## Sn(100) in contact with 4H-structured SiC(11−20)
r2SCAN+rVV10 with HSE06 band edges results
n-type barrier height: 1.48 eV

## Al in place of Si at the interface of NiSi2(001) on Si(001), 1.69×10¹⁴ per cm²
DFT-HSE06 results
remark: an idealized interface; the same calculation in r2SCAN failed its lab check
Φ_Bn: 0.39 eV
φ_B,p: 0.76 eV

## fcc Cu(110)/pyrochlore La2Zr2O7(110) Schottky contact
r2SCAN+rVV10 with HSE06 band edges results
remark: this method failed a lab check: a barrier's change between two metals on one substrate
n-type barrier height: 1.83 eV
p-type barrier height: 3.72 eV

## GaAs(001)/Gd interface
r2SCAN with HSE06 band edges results
remark: this method failed a lab check: a barrier's change between two contacts on one III–V crystal; this method failed a lab check: a barrier's change between two nitrides or other such compounds on Si or Ge; 4f levels left out
n-type barrier height: 0.183 eV
p-type barrier height: 1.04 eV
experiment: Gd on GaAs: Schottky barrier for electrons 0.75 eV (film, 1e+16 carriers per cm³, MOCVD-grown GaAs, metal deposited in UHV, I-V)

## Cmcm ZrSi2(010) on I-42d ZnGeAs2(100)
r2SCAN+rVV10 with HSE06 band edges results
remark: this method failed a lab check: a barrier's change between two metals on one substrate
n-type barrier height: 0.707 eV
p-type barrier height: 0.314 eV

## Im-3m Nb(100) on R-3c Fe2O3(01-12)
r2SCAN+rVV10 with HSE06 band edges results
remark: this method failed a lab check: a barrier's change between two metals on one substrate
n-type barrier height: 1.03 eV
p-type barrier height: 2.41 eV

## P63/mmc NiSb(10-10) on Pna21 ZnGeN2(010)
r2SCAN+rVV10 with HSE06 band edges results
remark: this method failed a lab check: a barrier's change between two metals on one substrate
n-type barrier height: 1.48 eV
p-type barrier height: 1.78 eV

## cubic Fe4N(111)/cubic Rb2S(111) Schottky contact
r2SCAN+rVV10 with HSE06 band edges results
remark: this method failed a lab check: a barrier's change between two metals on one substrate
n-type barrier height: 2.45 eV
p-type barrier height: 0.51 eV

## BeTe(001)/YSn3 interface
r2SCAN with HSE06 band edges results
remark: this method failed its lab check
n-type barrier height: 1.36 eV
p-type barrier height: 1.04 eV

## monolayer α-In2Se3 (tetrahedral In down)/Cu(111)
r2SCAN+rVV10 with HSE06 band edges results
remark: this method failed a lab check: a barrier's change between two contacts, against spectra
n-type barrier height: 0.289 eV
p-type barrier height: 1.25 eV

## TiGe2 on AlN(0001)
r2SCAN with HSE06 band edges results
remark: this method failed its lab check
n-type barrier height: 2.78 eV
p-type barrier height: 2.83 eV

## monolayer GeS on ZrN(100)
r2SCAN+rVV10 with HSE06 band edges results
remark: the sheet didn't stay whole; this method failed a lab check: a barrier's change between two contacts, against spectra
n-type barrier height: 0.365 eV
p-type barrier height: 2.035 eV

## monolayer MoS2 on TaN(100)
r2SCAN+rVV10 with HSE06 band edges results
remark: this method failed a lab check: a barrier's change between two contacts, against spectra
n-type barrier height: 0.364 eV
p-type barrier height: 1.713 eV

## Au(001) on WO3(−101) (monoclinic tungsten trioxide structure)
r2SCAN+rVV10 with HSE06 band edges results
n-type barrier height: 0.101 eV

## Fm-3m Cu(110) on Cmcm Sr2Ta2O7(010)
r2SCAN+rVV10 with HSE06 band edges results
remark: this method failed a lab check: a barrier's change between two metals on one substrate
n-type barrier height: 0.0726 eV
p-type barrier height: 4.28 eV

## TiAl on AlGaN2(000-1)
r2SCAN with HSE06 band edges results
remark: this method failed its lab check
n-type barrier height: 1.08 eV
p-type barrier height: 3.10 eV